| formula | functional | remark | maximum zone-center phonon frequency (no LO-TO splitting) [cm⁻¹] |
|---|---|---|---|
| half-Heusler FeTiTe | r²SCAN | without LO-TO splitting | 268 |